Calculated properties

At the r2SCAN+rVV10 level, monoclinic PtTeCl2 (No. 11) shows a b-axis electron effective mass of 0.29 m_e, an effective electron mass at 13° to the [10−1] direction of 0.49 m_e and an effective electron mass at 10° to the [101] direction of 1.8 m_e. According to HSE, monoclinic K2CaCu2Br6 (potassium calcium copper bromide) (No. 12) has a computed direct band gap of 3.78 eV and a computed band gap with SOC of 3.65 eV. At the r2SCAN with the coupling to phonons level, orthorhombic TiGaGe (titanium gallium germanide) (No. 63) shows a r2SCAN electronic specific heat coefficient γ, including any spin-orbit correction of 4.97 mJ/(mol K²). According to r²SCAN, tetragonal BaCd2Ge2 (barium cadmium germanide) (No. 139) has a free-carrier plasma energy without interband screening of 3.22 eV, a lowest of the three principal unscreened plasma energies of 2.83 eV, an energy of the lowest plasmon mode of 11.16 eV, a percentage of solar radiation absorbed by an opaque slab of 48 %, a T_lum (film thickness 10 nm) of 24 % and an energy width ΔE of the hyperbolic window of 0.00 eV. At the HSE level, the (100) surface of CsCu2Cl2I (P21/m) (7.1 Å film) shows a valence band maximum below the vacuum level of 5.32 eV. According to r2SCAN+rVV10, CaAl2As2 (R-3m) has a net spin moment of 0.00 μB per atom. At the r2SCAN+U level, NiPdPt2O6 (Cmmm) shows an E_f of -0.84 eV/atom. At the r²SCAN level, trigonal V10Si6N (No. 162) shows a Fermi-level DOS projected onto V 3d orbitals (per eV per V atom) of 1.05, a Fermi-level DOS projected onto Si 3p orbitals (per eV per Si atom) of 0.061 and a Fermi-level DOS projected onto N 2p orbitals (per eV per N atom) of 0.046. At the r2SCAN+rVV10 level, tetragonal CdBa2Te2F2 (No. 115) shows an electron DOS effective mass of 0.33 m_e, a NC (300 K) of 4.8e+18 cm⁻³, an energy separation between the two lowest conduction bands of 0.57 eV, a mh* of 0.98 m_e, a hole DOS effective mass of 3.7 m_e and an effective density of states at the valence band edge at room temperature of 1.8e+20 cm⁻³. According to HSE, C on O's site next to a vacancy of O in monoclinic ZrO2 (P21/c) (remark: C_O–v_O(+8) is lower with its parts further apart; the host may rearrange around C_O–v_O(+8); C_O–v_O(+8) may not be converged; C_O–v_O(+6) may not be converged) has a transition level ε(8+/6+) measured from the VBM of 1.48 eV and a transition level ε(8+/6+) measured down from the CBM of 3.73 eV. At the HSE level, beta-MnTe2O5 shows a maximum absolute local magnetic moment on Mn (atomic-sphere integration) of 4.26 Bohr magnetons. According to r²SCAN, orthorhombic Pd-Cu-Ag compound Pd6Cu2Ag (No. 69) has an energy width ΔE of the hyperbolic window of 0.00 eV and an average interband dielectric loss factor ε″ over the 800–2500 nm band of 38. According to r²SCAN, trigonal Ba3MgNb2O9 (barium magnesium niobium oxide) (No. 164) (300 K) has a median mean free path of heat-carrying phonons of 34 nm, a κ-weighted median phonon speed of 3.0 km/s and a median lifetime of heat-carrying phonons of 9.9 ps. According to r2SCAN shifted to the HSE06 gap, orthorhombic CaY2S4 (calcium yttrium sulfide) (No. 62) has a refractive index na at 589 nm of 2.45, a refractive index nb at 589 nm of 2.50 and a n (E ∥ c, λ = 589 nm) of 2.50. At the r²SCAN level, orthorhombic Er-Zn compound ErZn2 (No. 74) shows an energy below which phonons contribute half of the electrical resistivity at 77 K of 10 meV. At the DD-RSH-CAM level, ScIn3O6 (R3) shows a computed bandgap energy of 4.83 eV. At the r2SCANh level, Sr8GaHf7N16 (C2/m) (no spin) shows a density of 8.24 g/cm3. According to r2SCAN+rVV10, monoclinic RbPbNbS4 (rubidium lead niobium sulfide) (No. 11) has an energy separation between the two highest valence bands of 0.00 eV. According to r2SCAN with HSE06 band edges, Al on the Si site (Al_Si) in Al2Mg3Si3O12 garnet (remark: further charges may be stable) has a 0–0 transition energy for electron capture starting from charge state 0 of 5.31 eV, a lattice reorganization energy λ (e⁻ capture, initial q = 0) of 1.82 eV, an average phonon energy ⟨ħω⟩ for electron trapping at a defect of charge 0 of 67 meV, a lower limit on the Huang–Rhys factor for electron capture by a center of charge 0 of 27.3, a classical ΔEb for nonradiative electron capture at charge 0 of 1.68 eV and an emission peak energy for radiative electron capture in charge state 0 of 3.49 eV. At the r²SCAN level, Hf2GeN (P63/mmc) shows a shear modulus μ of 88.9 GPa, a modulus of elasticity of 229 GPa, a lateral contraction ratio ν of 0.29, a density of 12.1 g/cm3, a bulk modulus of elasticity of 180 GPa and a universal anisotropic index of 0.57. According to r²SCAN, La4SnTe3 (Cmmm) has a photon-energy span of the hyperbolic band of 0.00 eV, a chroma C* of 7, a color coordinate L* of 63, an a* of 0.00, a b* component in CIE L*a*b* color space of 7 and a smallest principal plasma frequency ħω_p of 3.54 eV. At the PET-OMAD-S (machine-learned potential) level, hexagonal Ag2Ge3 (silver germanide) (No. 194) shows a cell volume per atom of 19.4 Å3/atom. According to r2SCAN+U+rVV10, FeAgCs2Cl6 double perovskite has a mean-field estimate of the ordering temperature of 90 K, a Curie–Weiss temperature of -271 K, a magnon bandwidth W of 19 meV and a maximum magnon velocity v_max of 14 km/s. According to r²SCAN, tetragonal Sr2RhO4 (strontium rhodium oxide) (No. 142) (600 K) has a frequency below which phonons contribute 50% of κL of 51 1/cm and a frequency below which phonons contribute 90% of κL of 238 1/cm. According to r2SCAN+U, Li5Cu(PO4)2 (Pm) has a density of 3.03 g/cm3 and a decomposition energy (negative if stable) of 10 meV atom⁻¹. At the r2SCAN+rVV10 level, C4H16Br6N2Sn (Pnnm) shows an average atomic basin volume of nitrogen from Bader analysis of 10.4 Å^3, an average atomic basin volume of hydrogen from Bader analysis of 5.7 Å^3, an average atomic basin volume of tin from Bader analysis of 14.4 Å^3, an average atomic basin volume of carbon from Bader analysis of 9.9 Å^3 and an average atomic basin volume of bromine from Bader analysis of 39.0 Å^3. At the r2SCAN+rVV10 level, triclinic C11H9F2N3O (No. 2) shows a me* of 47.00 m_e. According to r²SCAN, triclinic PtInF6 (platinum indium fluoride) (No. 2) has a root mean square displacement (RMSD) of Pt along the crystallographic a axis at 298 K of 0.093 Å, an RMS atomic displacement (Pt, b axis, 298 K) of 0.096 Å, an rms vibrational amplitude of platinum in the c direction at 298 K of 0.099 Å, a root mean square displacement (RMSD) of In along the crystallographic a axis at 298 K of 0.100 Å, an RMS atomic displacement (In, b axis, 298 K) of 0.105 Å and an rms vibrational amplitude of indium in the c direction at 298 K of 0.106 Å. According to r2SCAN+rVV10, orthorhombic RbErZnS3 (rubidium erbium zinc sulfide) (No. 63) has a 4p-projected electron count per Rb site in the occupied bands of 6.0, a DOS-weighted average of E − E_VBM over occupied Rb 4p states of -10.01 eV, a 5d-projected electron count per Er site in the occupied bands of 1.9, a 3d-projected electron count per Zn site in the occupied bands of 10, a DOS-weighted average of E − E_VBM over occupied Zn 3d states of -6.16 eV and a 3p-projected electron count per S site in the occupied bands of 5.0. At the r²SCAN level, Zr2IrGa3 (P63/mmc) shows a stiffness coefficient c11 of 241 GPa, a stiffness coefficient c12 of 102 GPa, a stiffness coefficient c13 of 105 GPa, a stiffness coefficient c33 of 287 GPa and a stiffness coefficient c44 of 103 GPa. At the SCAN level, RuRh2Ag (P4/mmm) shows a mean density of states in a window of roughly ±0.2 eV centred on EF of 0.849 states/eV per atom and a mean magnitude of the group velocity on the Fermi surface of 4.865 10⁵ m/s. At the r²SCAN level, tetragonal V-Ir-Zn compound V3Ir4Zn (No. 123) shows an E_f of -0.52 eV/atom.